DFT results

Formula  Space group  Case  Theory  Result
intermetallic Cu₃Au₄Ga  Cmmm  -  r2SCAN meta-GGA  absorption cross section per unit volume of a small sphere in water from 400 to 700 nm 20 μm²/μm³; absorption cross section per unit volume of a small sphere in water from 700 to 1350 nm 2.9 μm²/μm³
Zr4Bi3  I-43d  -  r2SCAN meta-GGA  L* 72; CIELAB red-green coordinate a* 1; CIE b* 4; metric chroma C*ab 4
Hf₃SiC  Cmcm  -  r2SCAN meta-GGA  Hf 5d orbital occupancy per atom 3.0; band center ε_5d − EF of occupied Hf states -2.43 eV; Si 3p orbital occupancy per atom 3.0; band center ε_3p − EF of occupied Si states -2.93 eV; C 2p orbital occupancy per atom 3.3; band center ε_2p − EF of occupied C states -3.38 eV
Rh2IrSb  I4/mmm  -  r2SCAN meta-GGA  volumetric mass density 14.11 g/cm^3; mean nearest-neighbour (NN) spacing 2.771 angstrom; unit-cell edge length a 3.985 angstrom; unit-cell parameter c 7.701 angstrom; avg. NN distance at the Ir site (12 neighbors) 2.787 angstrom
C₇H₄Br₂O  P2₁  -  rVV10  Hill shear modulus 4.56 GPa; Hill Young's modulus EH 12.45 GPa; isotropic Poisson ratio (VRH) 0.366
HgCo(SCN)4  I-4  -  r²SCAN and HSE06  low-frequency dielectric constant 5.4
ErBi2O4Cl  P4/mmm  at 300 K  r2SCAN meta-GGA  median speed of the phonons responsible for heat conduction along the hardest heat-flow direction 1.2 km/s; median heat-carrier lifetime in the least thermally conductive direction 24 ps
AgCuHgSnTe₄  I4̄  at a pressure of 8 GPa  HSE12s  theoretical minimum direct energy gap 0.565 eV
cesium sodium zinc fluoride (Cs₂NaZnF₆)  Fm3̄m  at a pressure of 4 GPa  HSE06 hybrid DFT  cell volume per atom 15.6 Å³ per atom
intermetallic PtAu₅Zn₈  I4̄  -  r2SCAN meta-GGA  absorption cross section per unit volume of a small sphere in water from 400 to 700 nm 12 μm²/μm³; absorption cross section per unit volume of a small sphere in water from 700 to 1350 nm 1.8 μm²/μm³
lead zirconium telluride (Pb₆ZrTe₈)  Fm3̄m  -  r²SCAN+rVV10  low-frequency dielectric constant 137.5
HfZrRh6  P4/mmm  -  BLYP  DOS within ~0.2 eV of EF 0.951 states/eV per atom
TaAu5  Cmmm  -  GGA-PBEsol  lowest zone-center optical phonon frequency (negative if imaginary) 57.18 cm^-1
potassium calcium molybdenum oxide (K₃Ca₂MoO₆)  C2/m  -  r²SCAN+U  shortest Mo–O distance 1.94 angstrom; shortest Ca–O distance 2.33 angstrom; shortest K–O distance 2.64 angstrom
YTiF7  P21/c  -  r2SCAN meta-GGA  distance to the convex hull 0.0 meV per atom; energy of cohesion 5.71 eV atom⁻¹; volumetric mass density 3.62 g/cm^3
Si₂BP  I4̄2d  -  HSE06 hybrid DFT  theoretical direct band gap 0.94 eV
intermetallic PdZn₃  Pmmn  -  r2SCAN meta-GGA  K0 130 GPa
orthorhombic Sb2Se3  Pnma  Mg on Sb's site, site 4c at 0.03 0.25 0.17  r²SCAN+rVV10 with HSE06 band edges  (+1/-1) transition level above the valence band 0.29 eV; (+1/-1) transition level below the conduction band 1.12 eV
manganese cobalt boride (MnCoB₂)  Pmc2₁  (010) facet, 4.0 Å thick film  HSE06 hybrid DFT  E_vac − E_VBM 4.63 eV
rock-salt strontium selenide  Fm3̄m  -  GGA-PBEsol  single-crystal elastic constant C33 106 GPa; single-crystal elastic constant C44 21.5 GPa; single-crystal elastic constant C66 21.5 GPa
intermetallic ScFe₆Sn₆  P6/mmm  -  GGA-PBEsol  bulk resistivity at room temperature 140.0 μΩ·cm
intermetallic SrAgGa  C2/m  -  r2SCAN meta-GGA  bare plasma frequency ωpl 3.45 eV; square root of the mean-square Fermi velocity 5.41 ×10⁵ m/s; product of electrical resistivity ρ and carrier mean free path λ 26.5 ×10⁻¹⁶ Ω m²; smallest intraband plasma frequency 2.41 eV; maximum plasma energy ħω_p 3.97 eV; electrical resistivity times electron mean free path (ρ·λ) for transport along the best axis 19.9 ×10⁻¹⁶ Ω m²
HfRu (100) [Pm3̄m]/NiSi (001) [Pnma] junction  -  -  r²SCAN+rVV10  work of separation 4.61 J m⁻²; closest atomic contact across the interface 2.31 angstrom; work function of HfRu minus that of NiSi -0.64 eV
rubidium cadmium manganese bromide (RbCdMnBr₅)  C2/c  -  r²SCAN+U+rVV10  magnetization M 0.00 μ_B/atom